[the relaxation of a second structure type (r2SCAN)] cubic SrF₂ (space group Fm-3m, no. 225): change in DFT band gap on going to the rutile structure = -0.56 eV, volumetric change ΔV/V on conversion to the rutile-type polymorph = 20.0 %